DFT results

- sodium lead lanthanum bromide (NaPbLaBr6) (P3, No. 143): r2SCAN meta-GGA volume of the unit cell (Z = 1) 263.3 Å³
- CdClF (P4/nmm, No. 129): rev-vdW-DF2 volume of the unit cell 96.72 Å³, number of formula units Z 2
- Cs2TeF4Cl2 (I4/mmm, No. 139): PET-MAD-S 1.6 (machine-learned potential) volume of the unit cell 543.7 Å³, number of atoms in the cell 18
- BaCuGa intermetallic (P63/mmc, No. 194): r2SCAN meta-GGA volume of the unit cell (Z = 2) 160.3 Å³, volume per atom 26.72 Å³